First-principles data

According to r2SCAN+rVV10, Ge₁₈As₄₂Te₄₀ glass (at.%) (remark: a learned potential made the glass) has a c_v (harmonic, 100 K) of 0.191 kJ/(kg K), a c_v (harmonic, 150 K) of 0.223 kJ/(kg K), a c_v (harmonic, 200 K) of 0.238 kJ/(kg K), a c_v (harmonic, 250 K) of 0.246 kJ/(kg K), a c_v (harmonic, 300 K) of 0.250 kJ/(kg K) and a c_v (harmonic, 400 K) of 0.255 kJ/(kg K). At the r2SCAN+rVV10 level, Ag₂₀Sb₂₃Se₇S₅₀ glass (at.%) (remark: a learned potential made the glass) shows a c_v (harmonic, 500 K) of 0.342 kJ/(kg K) and a c_v (harmonic, 600 K) of 0.344 kJ/(kg K). According to r2SCAN+rVV10, Ta₂O₅–HfO₂–SiO₂ glass (66.7 mol% Ta₂O₅, 21.7 mol% HfO₂, 11.7 mol% SiO₂) (remark: a learned potential made the glass) has a c_v (harmonic, 100 K) of 0.128 kJ/(kg K), a c_v (harmonic, 150 K) of 0.188 kJ/(kg K), a c_v (harmonic, 200 K) of 0.234 kJ/(kg K), a c_v (harmonic, 250 K) of 0.269 kJ/(kg K), a c_v (harmonic, 300 K) of 0.296 kJ/(kg K) and a c_v (harmonic, 400 K) of 0.333 kJ/(kg K). According to r²SCAN, amorphous Co69Fe17Ta14 (remark: a learned potential made the glass; some cells are partly ordered) has a c_v (harmonic, 100 K) of 0.191 kJ/(kg K), a c_v (harmonic, 150 K) of 0.251 kJ/(kg K), a c_v (harmonic, 200 K) of 0.281 kJ/(kg K), a c_v (harmonic, 250 K) of 0.297 kJ/(kg K), a c_v (harmonic, 300 K) of 0.306 kJ/(kg K) and a c_v (harmonic, 400 K) of 0.316 kJ/(kg K). At the r2SCAN+rVV10 level, amorphous Al45Ti30Hf25 oxide (remark: a learned potential made the glass) shows a c_v (harmonic, 100 K) of 0.166 kJ/(kg K), a c_v (harmonic, 150 K) of 0.272 kJ/(kg K), a c_v (harmonic, 200 K) of 0.361 kJ/(kg K), a c_v (harmonic, 250 K) of 0.431 kJ/(kg K), a c_v (harmonic, 300 K) of 0.484 kJ/(kg K) and a c_v (harmonic, 400 K) of 0.555 kJ/(kg K). According to r2SCAN+rVV10, (Ta₂O₅)₀.₆₀₂(Al₂O₃)₀.₂₅(TiO₂)₀.₁₄₈ glass (remark: a learned potential made the glass) has a c_v (harmonic, 500 K) of 0.420 kJ/(kg K) and a c_v (harmonic, 600 K) of 0.438 kJ/(kg K). At the r2SCAN+rVV10 level, amorphous B2O3-SiO2-BaO (29.2 mol% SiO2 and 24.8 mol% BaO, balance B2O3) (remark: a learned potential made the glass) shows a c_v (harmonic, 500 K) of 0.786 kJ/(kg K) and a c_v (harmonic, 600 K) of 0.844 kJ/(kg K). At the r2SCAN+rVV10 level, (PbO)₀.₅₈₈(Bi₂O₃)₀.₁₇₆(TeO₂)₀.₂₃₅ glass (remark: a learned potential made the glass) shows a c_v (harmonic, 100 K) of 0.140 kJ/(kg K), a c_v (harmonic, 150 K) of 0.177 kJ/(kg K), a c_v (harmonic, 200 K) of 0.203 kJ/(kg K), a c_v (harmonic, 250 K) of 0.221 kJ/(kg K), a c_v (harmonic, 300 K) of 0.234 kJ/(kg K) and a c_v (harmonic, 400 K) of 0.249 kJ/(kg K). According to r2SCAN+rVV10, (ZnO)₀.₅₈(Ga₂O₃)₀.₁₄₈(ZrO₂)₀.₂₃₇(In₂O₃)₀.₀₃₆ glass (remark: a learned potential made the glass) has a c_v (harmonic, 500 K) of 0.551 kJ/(kg K) and a c_v (harmonic, 600 K) of 0.568 kJ/(kg K). According to r2SCAN+rVV10, (PbO)₀.₄(TeO₂)₀.₆ glass (remark: a learned potential made the glass) has a c_v (harmonic, 500 K) of 0.322 kJ/(kg K) and a c_v (harmonic, 600 K) of 0.330 kJ/(kg K). According to r2SCAN+rVV10, Si₀.₇Al₀.₂₄B₀.₀₆O₀.₄₄N₀.₉₄ glass (remark: a learned potential made the glass) has a c_v (harmonic, 100 K) of 0.187 kJ/(kg K), a c_v (harmonic, 150 K) of 0.344 kJ/(kg K), a c_v (harmonic, 200 K) of 0.488 kJ/(kg K), a c_v (harmonic, 250 K) of 0.613 kJ/(kg K), a c_v (harmonic, 300 K) of 0.719 kJ/(kg K) and a c_v (harmonic, 400 K) of 0.877 kJ/(kg K). At the r2SCAN+rVV10 level, amorphous Al2O3-doped ZrO2 (20.5 mol% Al2O3) (remark: a learned potential made the glass) shows a c_v (harmonic, 100 K) of 0.181 kJ/(kg K), a c_v (harmonic, 150 K) of 0.297 kJ/(kg K), a c_v (harmonic, 200 K) of 0.392 kJ/(kg K), a c_v (harmonic, 250 K) of 0.464 kJ/(kg K), a c_v (harmonic, 300 K) of 0.517 kJ/(kg K) and a c_v (harmonic, 400 K) of 0.587 kJ/(kg K). According to r2SCAN+rVV10, Si₃₆N₃₅C₂₉ glass (ρ = 2.756 g/cm³) (remark: a learned potential made the glass) has a c_v (harmonic, 100 K) of 0.162 kJ/(kg K), a c_v (harmonic, 150 K) of 0.323 kJ/(kg K), a c_v (harmonic, 200 K) of 0.477 kJ/(kg K), a c_v (harmonic, 250 K) of 0.614 kJ/(kg K), a c_v (harmonic, 300 K) of 0.730 kJ/(kg K) and a c_v (harmonic, 400 K) of 0.905 kJ/(kg K). According to r2SCAN+rVV10, (Ta₂O₅)₀.₄(SiO₂)₀.₂₆₇(HfO₂)₀.₂₅₂(Al₂O₃)₀.₀₈₁ glass (remark: a learned potential made the glass) has a c_v (harmonic, 500 K) of 0.400 kJ/(kg K) and a c_v (harmonic, 600 K) of 0.417 kJ/(kg K). According to r2SCAN+rVV10, amorphous Pb46Ga40Te14 oxide (remark: a learned potential made the glass) has a c_v (harmonic, 500 K) of 0.328 kJ/(kg K) and a c_v (harmonic, 600 K) of 0.337 kJ/(kg K). At the r2SCAN+rVV10 level, Al₀.₅Ca₀.₃₄B₀.₁₆O₀.₆₉N₀.₄₂ glass (remark: a learned potential made the glass) shows a c_v (harmonic, 500 K) of 0.962 kJ/(kg K) and a c_v (harmonic, 600 K) of 1.01 kJ/(kg K). According to r2SCAN+rVV10, amorphous B52C48 at 2.981 g/cm³ (remark: a learned potential made the glass; the glass is under strong stress) has a c_v (harmonic, 500 K) of 1.45 kJ/(kg K) and a c_v (harmonic, 600 K) of 1.62 kJ/(kg K). According to r2SCAN+rVV10, (Ga₂O₃)₀.₁₇₆(GeO₂)₀.₃₅₃(WO₃)₀.₂₃₅(ZnO)₀.₂₃₅ glass (remark: a learned potential made the glass) has a c_v (harmonic, 500 K) of 0.507 kJ/(kg K) and a c_v (harmonic, 600 K) of 0.526 kJ/(kg K). According to r2SCAN+rVV10, (B₂O₃)₀.₅₉₁(Y₂O₃)₀.₁₄₈(SiO₂)₀.₂₆₁ glass (remark: a learned potential made the glass) has a c_v (harmonic, 500 K) of 0.927 kJ/(kg K) and a c_v (harmonic, 600 K) of 0.996 kJ/(kg K). According to r2SCAN+rVV10, (SiO₂)₀.₆₂₁(K₂O)₀.₁₃(MgO)₀.₂₄₉ glass (remark: a learned potential made the glass) has a c_v (harmonic, 500 K) of 0.950 kJ/(kg K) and a c_v (harmonic, 600 K) of 1.00 kJ/(kg K). At the r2SCAN+rVV10 level, amorphous Si51Ta31Hf18 oxide (remark: a learned potential made the glass) shows a c_v (harmonic, 500 K) of 0.477 kJ/(kg K) and a c_v (harmonic, 600 K) of 0.501 kJ/(kg K). At the r²SCAN level, glassy Fe₆₅B₂₈C₇ (at.%) (remark: a learned potential made the glass) shows a c_v (harmonic, 500 K) of 0.569 kJ/(kg K) and a c_v (harmonic, 600 K) of 0.584 kJ/(kg K). According to r2SCAN+rVV10, H₂₃Si₇₇ glass (ρ = 2.113 g/cm³) (remark: a learned potential made the glass) has a c_v (harmonic, 100 K) of 0.310 kJ/(kg K), a c_v (harmonic, 150 K) of 0.483 kJ/(kg K), a c_v (harmonic, 200 K) of 0.623 kJ/(kg K), a c_v (harmonic, 250 K) of 0.727 kJ/(kg K), a c_v (harmonic, 300 K) of 0.801 kJ/(kg K) and a c_v (harmonic, 400 K) of 0.896 kJ/(kg K). According to r2SCAN+rVV10, (Al₂O₃)₀.₃₄₂(SiO₂)₀.₃₈₉(CaO)₀.₂₆₈ glass (remark: a learned potential made the glass) has a c_v (harmonic, 100 K) of 0.268 kJ/(kg K), a c_v (harmonic, 150 K) of 0.428 kJ/(kg K), a c_v (harmonic, 200 K) of 0.560 kJ/(kg K), a c_v (harmonic, 250 K) of 0.669 kJ/(kg K), a c_v (harmonic, 300 K) of 0.756 kJ/(kg K) and a c_v (harmonic, 400 K) of 0.880 kJ/(kg K). According to r2SCAN+rVV10, HfO₂–ZrO₂–BaO glass (79 mol% HfO₂, 15 mol% ZrO₂, 6 mol% BaO) (remark: a learned potential made the glass) has a c_v (harmonic, 500 K) of 0.339 kJ/(kg K) and a c_v (harmonic, 600 K) of 0.350 kJ/(kg K). According to r2SCAN+rVV10, (HfO₂)₀.₈₂₄(Al₂O₃)₀.₁₃₅(Ta₂O₅)₀.₀₄₁ glass (remark: a learned potential made the glass) has a c_v (harmonic, 100 K) of 0.123 kJ/(kg K), a c_v (harmonic, 150 K) of 0.185 kJ/(kg K), a c_v (harmonic, 200 K) of 0.237 kJ/(kg K), a c_v (harmonic, 250 K) of 0.276 kJ/(kg K), a c_v (harmonic, 300 K) of 0.305 kJ/(kg K) and a c_v (harmonic, 400 K) of 0.344 kJ/(kg K). At the r2SCAN+rVV10 level, (ZrO₂)₀.₅₇₁(HfO₂)₀.₂₈₆(Y₂O₃)₀.₁₄₃ glass (remark: a learned potential made the glass) shows a c_v (harmonic, 500 K) of 0.453 kJ/(kg K) and a c_v (harmonic, 600 K) of 0.467 kJ/(kg K). At the r2SCAN+rVV10 level, amorphous Hf62Si38 oxynitride with 11% N (remark: a learned potential made the glass) shows a c_v (harmonic, 100 K) of 0.132 kJ/(kg K), a c_v (harmonic, 150 K) of 0.199 kJ/(kg K), a c_v (harmonic, 200 K) of 0.253 kJ/(kg K), a c_v (harmonic, 250 K) of 0.296 kJ/(kg K), a c_v (harmonic, 300 K) of 0.330 kJ/(kg K) and a c_v (harmonic, 400 K) of 0.377 kJ/(kg K). According to r2SCAN+rVV10, amorphous Ta82Zr10Si8 oxide (remark: a learned potential made the glass) has a c_v (harmonic, 100 K) of 0.136 kJ/(kg K), a c_v (harmonic, 150 K) of 0.199 kJ/(kg K), a c_v (harmonic, 200 K) of 0.248 kJ/(kg K), a c_v (harmonic, 250 K) of 0.285 kJ/(kg K), a c_v (harmonic, 300 K) of 0.313 kJ/(kg K) and a c_v (harmonic, 400 K) of 0.351 kJ/(kg K). At the r2SCAN+rVV10 level, (La₂O₃)₀.₅₃₈(HfO₂)₀.₄₆₂ glass (remark: a learned potential made the glass) shows a c_v (harmonic, 100 K) of 0.154 kJ/(kg K), a c_v (harmonic, 150 K) of 0.216 kJ/(kg K), a c_v (harmonic, 200 K) of 0.260 kJ/(kg K), a c_v (harmonic, 250 K) of 0.289 kJ/(kg K), a c_v (harmonic, 300 K) of 0.309 kJ/(kg K) and a c_v (harmonic, 400 K) of 0.333 kJ/(kg K). According to r2SCAN+rVV10, (HfO₂)₀.₆₆₃(SiO₂)₀.₂₈₄(Ta₂O₅)₀.₀₅₃ glass (remark: a learned potential made the glass) has a c_v (harmonic, 100 K) of 0.131 kJ/(kg K), a c_v (harmonic, 150 K) of 0.194 kJ/(kg K), a c_v (harmonic, 200 K) of 0.245 kJ/(kg K), a c_v (harmonic, 250 K) of 0.285 kJ/(kg K), a c_v (harmonic, 300 K) of 0.316 kJ/(kg K) and a c_v (harmonic, 400 K) of 0.358 kJ/(kg K). At the r2SCAN+rVV10 level, 54.8PbO·18.3Bi₂O₃·9.1Al₂O₃·17.8SiO₂ glass (remark: a learned potential made the glass) shows a c_v (harmonic, 500 K) of 0.297 kJ/(kg K) and a c_v (harmonic, 600 K) of 0.305 kJ/(kg K).